Q: What does r2SCAN give for Ti5W in P4/mmm?
A: The bulk resistivity × MFP, c direction is 12.96 10⁻¹⁶ Ω m².